DFT results

| Formula | Symmetry | System | Method | Remark | Result |
|---|---|---|---|---|---|
| Hg₄MgS₅ | I4̄m2 | - | r2SCAN+rVV10 | - | hole mass (in the ab plane) 0.63 m_e; hole mass (along c) 1.7 m_e |
| WMnCu₂Te₅ | P3 | - | r2SCAN+rVV10 | the magnetic order is undecided | largest atomic moment 4.14 μB; magnetisation 0.19 T; size of the spin polarisation at Fermi level 39 %; lead of parallel spins over the best other order 0.0 meV per magnetic atom |
| SnAg₃P₇ | P2₁/m | - | r2SCAN with spin–orbit coupling | - | valence spin splitting 0.00 meV; valence spin splitting coefficient α 0.00 eV Å; conduction spin splitting 0.00 meV; conduction spin splitting coefficient α 0.00 eV Å |
| Co₉Ir₁₅Ru₁₀Cu₂ | P31m | intermediate defect pair | DFT-HSE06 | - | density of states within about 0.4 eV of the Fermi level 0.662 states/eV per atom; spin polarisation near the Fermi level 7.47 %; net spin moment of the cell 19.38 μB; largest spin moment on one atom 2.279 μB |